* Rb$_2$Ag$_4$S$_3$ (C2/m, No. 12), Ag monovacancy, Wyckoff 4i, x = 0.49, y = 0, z = 0.63, growth conditions giving the defect its lowest formation energy: r²SCAN with HSE06 band edges formation energy with Fermi level in mid gap 0.02 eV
* Mg$_2$Pt$_3$O$_8$ (C2/m, No. 12), O monovacancy, Wyckoff 4i, x = 0.1, y = 0, z = 0.36, at equilibrium with the decomposition phases: r²SCAN with HSE06 band edges (remark: further charges may be stable) formation energy with Fermi level in mid gap 1.58 eV
* 2H-MoS$_2$ (P6$_3$/mmc, No. 194), interstitial Fe atom, at the allowed chemical potentials that minimize its formation energy: r²SCAN+rVV10 with HSE06 band edges formation energy with Fermi level in mid gap 1.66 eV
* Sr$_2$CaWO$_6$ (I4/m, No. 87), O monovacancy, at (0, 0, 0.27), Wyckoff 4e, for the growth condition that minimizes the defect's E$_f$: r²SCAN with HSE06 band edges (remark: further charges may be stable; The perfect crystal gains by a distortion that a defect or a carrier set off in another calculation, so it is probably unstable at 0 K, and these numbers are for the undistorted form) formation energy with Fermi level in mid gap -1.44 eV